Simulation summary

Calculations on the 99Ru Mössbauer resonance in Ba$_{2}$Ru$_{2}$Ge$_{2}$C (space group C2/m, monoclinic) with DFT-r2SCAN yield an isomer shift (IS) at the Ru site relative to Ru metal of -0.15 mm/s, an electric quadrupole interaction parameter eQV_zz for ruthenium of 0.30 mm/s, a zz component of the Ru electric-field-gradient tensor in its principal axis system of 3.87 ×10²¹ V/m² and a Ru quadrupolar asymmetry parameter η$_{Q}$ of 0.86.
With SevenNet-0 (machine-learned potential), we obtain for AlBiO$_{3}$ (space group C2/m, monoclinic) a frequency of the lowest Γ-point optical mode (negative values denote imaginary frequencies) of 66.06 1/cm.
Calculations on C5H6LiN3O3 (space group P21/c) with r2SCAN+rVV10 shifted to the HSE06 gap yield an absorption threshold for vertical transitions at α = 1 μm⁻¹ of 3.74 eV, a computed absorption edge offset above E$_{g}$ of 0.13 eV, an absorption threshold for vertical transitions at α = 10 μm⁻¹ of 3.74 eV, a direct absorption coefficient at 589 nm of 0.00 per μm and a photovoltaic efficiency limit of a 0.5 μm film from direct optical transitions of 0.4 %.
Calculations on TiMo$_{4}$Mn$_{3}$ (space group R-3m, rhombohedral) (double counting: fixed, kelvin: 600) with PBEsol+DMFT at 600 K with a fixed double counting yield a proportion of states on the magnetic ions at the poorer edge of the DMFT band gap, defined as 0 if the gap is absent or set by a broad band of 0.00 %.
Calculations on CuAu-I ordered InGaAs2 (space group P-4m2) with hybrid HSE06, quasi-harmonic to first order yield an average linear thermal expansion coefficient at 300 K (HSE06) of 6.0 10⁻⁶/K, a mean linear thermal expansion coefficient from 300 to 1000 K calculated with HSE06 of 6.4 10⁻⁶/K, a mode-averaged Gruneisen parameter ⟨γ⟩ from HSE06 at T = 300 K of 0.75 and a rate of pressure rise with temperature at constant volume (HSE06, 300 K) of 1.13 MPa/K.
Calculations on a dilute Co solute in Nb4AlC3 (space group P63/mmc) with DFT-r2SCAN (remark: it replaces Al; with a chemical potential of -0.49 eV for the replaced atom) yield a solution energy relative to the elemental solute of 0.68 eV.
Calculations on Ti2WP2 (space group P4/mbm) with DFT-r2SCAN yield a zz component of the P electric-field-gradient tensor in its principal axis system of 4.21 ×10²¹ V/m² and a P quadrupolar asymmetry parameter η$_{Q}$ of 0.05.
Calculations on SbTe$_{3}$ (space group Pmmm, orthorhombic) with r2SCAN+rVV10 yield a N(E$_{F}$) including spin-orbit coupling of 0.55 per eV per atom.
With r2SCAN+rVV10, we obtain for Cu3ReCl2F6 (space group C2/m) a zz component of the Re electric-field-gradient tensor in its principal axis system of -13.5 ×10²¹ V/m², a Re quadrupolar asymmetry parameter η$_{Q}$ of 0.72, a Re NQCC (absolute value) of 634 MHz, a highest nuclear quadrupole resonance frequency of rhenium of 176 MHz, a zz component of the Cl electric-field-gradient tensor in its principal axis system of -9.39 ×10²¹ V/m² and a Cl quadrupolar asymmetry parameter η$_{Q}$ of 0.52.
Calculations on ThCo$_{2}$As$_{2}$ (space group P4/nmm, tetragonal) with DFT-r2SCAN yield a plasma energy ħω_p of 3.23 eV, a root mean square (RMS) electron velocity on the Fermi surface of 4.55 ×10⁵ m/s, an electrical resistivity times electron MFP of 22.2 ×10⁻¹⁶ Ω m², a smallest intraband plasma frequency of 1.28 eV, a maximum plasma frequency of 3.85 eV and a product of resistivity and electron mean free path along the most favourable axis of 15.6 ×10⁻¹⁶ Ω m².
With DFT (LDA), we obtain for Cd$_{7}$BeS$_{6}$Se$_{2}$ (space group P3m1, trigonal) (ε$_{biax}$ = +2% in the (11-20) plane) a computed energy gap of 0.25 eV.
With r2SCAN+rVV10, we obtain for Ba$_{3}$In$_{2}$Se$_{6}$ (space group C2/c, monoclinic) a formation energy from the elements of -1.64 eV/atom.
Calculations on BaTi$_{2}$As$_{2}$O (space group P4/mmm, tetragonal) with DFT (LDA) yield a crystallographic density D$_{x}$ of 5.90 g/cm³ and a total DOS at the Fermi energy of 0.59 per eV per atom.
Calculations on LuCu$_{4}$In (space group F-43m, cubic) (ε$_{biax}$ = +3.6% in the (001) plane) with PET-MAD-S 1.6 (machine-learned potential) yield a frequency of the lowest Γ-point optical mode (negative values denote imaginary frequencies) of 103.3 1/cm.
Calculations on TlRh(CO$_{3}$)$_{2}$ (space group R-3, rhombohedral) with r2SCAN shifted to the HSE06 gap yield an absorption threshold for vertical transitions at α = 1 μm⁻¹ of 3.77 eV, a computed absorption edge offset above E$_{g}$ of 0.20 eV, an absorption threshold for vertical transitions at α = 10 μm⁻¹ of 4.05 eV, a direct absorption coefficient at 589 nm of 0.00 per μm and a photovoltaic efficiency limit of a 0.5 μm film from direct optical transitions of 0.4 %.
With DFT-HSE06, we obtain for hexagonal perovskite Ba$_{3}$MgIr$_{2}$O$_{9}$ an electron effective mass along the lightest direction of 7.1 mₑ, an electron effective mass along the heaviest direction of 23 mₑ, an electron effective mass m$_{n}$* (density of states) of 11 mₑ, an effective DOS N$_{c}$ (T = 300 K) of 8.5e+20 cm⁻³, a m$_{h}$ of 8.8 mₑ and a minimum hole effective mass over all directions of 5.9 mₑ.
Calculations on Ag2VGaO4 (space group C2/m) with DFT-HSE06 yield a largest on-site spin moment of 1.804 μB.
With DFT-r2SCAN, we obtain for InMoSbO$_{6}$ (space group P4$_{2}$nm, tetragonal) a rigidity modulus of 90.1 GPa, a modulus of elasticity of 237 GPa, a transverse contraction ratio of 0.31, a crystallographic density D$_{x}$ of 6.59 g/cm³, a bulk modulus of 208 GPa and a universal anisotropic index of 1.5.
Calculations on Ca2Pt7AlP3 (space group I-4m2) with DFT-r2SCAN yield a ⟨q$_{Bader}$⟩(Ca) of 1.44 e, a ⟨q$_{Bader}$⟩(Pt) of -0.66 e, a ⟨q$_{Bader}$⟩(Al) of 2.09 e and a ⟨q$_{Bader}$⟩(P) of -0.13 e.
Calculations on a substitutional N impurity at the Se site in ZnGa$_{2}$Se$_{4}$ (space group P-42m, tetragonal) (at the chemical potential limit most favorable to the defect) with r2SCAN with HSE06 band edges (remark: further charges may be stable) yield a formation energy in the +1 charge state with the Fermi level at the valence band maximum of 3.30 eV, a formation energy in the 0 charge state with the Fermi level at the valence band maximum of 2.71 eV and a formation energy in the -1 charge state with the Fermi level at the valence band maximum of 3.57 eV.
Calculations on hole carriers in Cs$_{2}$UO$_{4}$ (space group I4/mmm, tetragonal) with HSE06 with spin–orbit coupling yield a (S²σ/τ)_max at T = 300 K of 9.4 ×10¹⁰ W/(m K² s), a (S²σ/τ)_max at T = 600 K of 25 ×10¹⁰ W/(m K² s) and a (S²σ/τ)_max at T = 900 K of 39 ×10¹⁰ W/(m K² s).
Calculations on ordered Cs$_{0.5}$Na$_{0.5}$Ge (space group P2$_{1}$/c, monoclinic) with DFT-HSE06 yield a computed minimum direct band gap of 1.55 eV and a computed SOC-corrected band gap of 1.55 eV.
Calculations on conduction-band electrons in AgNbS$_{3}$ (space group Cmcm, orthorhombic) with HSE06 with spin–orbit coupling yield a Seebeck coefficient α for a doping density of 1e+18/cm³ at 600 K of -39 μV K⁻¹, a Seebeck coefficient α for a doping density of 1e+19/cm³ at 600 K of -274 μV K⁻¹, a Seebeck coefficient α for a doping density of 1e+20/cm³ at 600 K of -140 μV K⁻¹ and a Seebeck coefficient α for a doping density of 1e+21/cm³ at 600 K of -58 μV K⁻¹.
Calculations on a PrPt$_{2}$(100)/BaHCl(001) stack with r2SCAN+rVV10 yield a closest atomic contact across the interface of 2.82 angstrom and a dipole potential step across the interface of -0.08 eV.
Calculations on LaPdGeSi$_{2}$ (space group I4mm, tetragonal) with DFT-r2SCAN yield a Ge quadrupolar asymmetry parameter η$_{Q}$ of 0.00, a Ge NQCC (absolute value) of 18.0 MHz, a highest nuclear quadrupole resonance frequency of germanium of 3.00 MHz, a zz component of the Si electric-field-gradient tensor in its principal axis system of 4.32 ×10²¹ V/m² and a Si quadrupolar asymmetry parameter η$_{Q}$ of 0.25.
Calculations on the ScSbO$_{4}$(102) surface (space group Pnc2, orthorhombic) with DFT-r2SCAN yield a surface energy of 1.43 J/m^2.
Calculations on Mn$_{4}$AlSnGe (space group P6/mmm, hexagonal) with DFT-r2SCAN yield a crystallographic density D$_{x}$ of 6.87 g/cm³, an energy relative to competing phases of 211 meV per atom, an atomization energy per atom of 3.35 eV/atom and a total DOS at the Fermi energy of 0.38 per eV per atom.
Calculations on Ca$_{2}$GaGeAs (space group P2$_{1}$/m, monoclinic) with r2SCAN+rVV10 yield a n(Ga 4s) per atom summed over filled states of 1.1, an occupied Ga 4s band center relative to the Fermi level of -7.27 eV, a n(Ga 4p) per atom summed over filled states of 2.2, a n(Ge 4s) per atom summed over filled states of 1.5, an occupied Ge 4s band center relative to the Fermi level of -8.22 eV and a n(Ge 4p) per atom summed over filled states of 3.5.
With DFT-r2SCAN, we obtain for Cu$_{2}$MnGaSe$_{4}$ (space group I-42m, tetragonal) (evaluated at temperature T = 300 K) (remark: metallic, and in good metals electrons carry most of the heat; the lattice part leaves out scattering by electrons, so may be too high) a κ$_{L}$ along a in a single 100 nm grain of 3.7 W m-1 K-1, an intragrain lattice thermal conductivity along b for a grain size of 100 nm of 3.7 W m-1 K-1 and a κ$_{L}$ ∥ c (within one 100 nm grain) of 3.4 W m-1 K-1.
Calculations on Mn2SnAl (space group P4/mmm) with HSE03 yield a density of states within about 0.2 eV of the Fermi energy of 0.475 states/eV per atom, a spin polarization near the Fermi level of -48.84 % and a largest on-site spin moment of 3.563 μB.
With DFT-r2SCAN, we obtain for Mg2Rh5GeSi2 (space group P4/mbm) a n(Si 3p) per atom summed over filled states of 2.8 and an occupied Si 3p band center relative to the Fermi level of -4.85 eV.
Calculations on ordered Zr$_{0.5}$Ti$_{1.5}$Mo (space group P4/mmm, tetragonal) with DFT-r2SCAN yield a n(Zr 4d) per atom summed over filled states of 3.2, an occupied Zr 4d band center relative to the Fermi level of -1.35 eV, a n(Ti 3d) per atom summed over filled states of 2.8, an occupied Ti 3d band center relative to the Fermi level of -1.39 eV, a n(Mo 4d) per atom summed over filled states of 5.5 and an occupied Mo 4d band center relative to the Fermi level of -1.72 eV.